Simulation summary

| Formula | Space group | Case | Functional | Remark | Result |
|---|---|---|---|---|---|
| TaGaSr2O6 | I4/m | point defect W_Ta | r²SCAN with HSE06 band edges | further charges may be stable | N_unpaired (q = +1) 0.00; N_unpaired (q = 0) 1; N_unpaired (q = -1) 2; N_unpaired (q = -2) 1 |
| Sr2Cu2CdO2S2 | I4/mmm | - | DFT-r2SCAN | - | theoretical minimum direct energy gap 1.414 eV |
| Sc4Ba3O9 | R-3 | - | MACE-MPA-0 (machine-learned potential) | - | softest optical mode frequency at q = 0 (negative if unstable) 51.95 cm^-1 |
| SnSiGe2 | Pmc21 | neutral Ge vacancy (site 4 of 4), 32-atom cell, from the pure elements | DFT-HSE06 | doubtful: it includes the strain energy of another functional's geometry | energy of formation 2.25 eV |
| Zn3MgSe4 | P-43m | - | DFT-r2SCAN | - | D_calc 4.71 g/cm3; E_compound − E_competing phases 14 meV/atom; crystal binding energy relative to isolated atoms 3.02 eV atom⁻¹ |
| Na2PdN4O8 | Pna2_1 | - | DFT-r2SCAN | - | effective mass of electrons 4.30 mₑ |
| Ir2Ti6N | C2/m | Ir-193 Mossbauer data | DFT-r2SCAN | - | δIS (Ir, rel. to Ir metal) 1.99 mm/s |
| FeSrCsF6 | Imma | - | r²SCAN+U | - | theoretical min. direct gap 3.53 eV |
| monoclinic AgO | - | p-type transport | HSE06+SOC | - | maximum power factor per unit relaxation time (PF/τ) at room temperature 26 ×10¹⁰ W/(m K² s); maximum power factor per unit relaxation time (PF/τ) at 600 K 60 ×10¹⁰ W/(m K² s); maximum power factor per unit relaxation time (PF/τ) at 900 K 85 ×10¹⁰ W/(m K² s) |
| TaAlBa2O6 | R-3m | - | DFT-r2SCAN | - | 2p orbital population per O atom (occupied states) 5.1; normalized first moment of the occupied O 2p projected density of states about the VBM -2.26 eV |
| NiPtMo2 | Pmm2 | lattice parameters set to Mo2PtAg values | DFT-HSE06 | - | theoretical energy band gap 0.00 eV |
| GaIn4As5 | Imm2 | - | DFT-PBEsol | - | cell volume per atom 27.0 Å3/atom |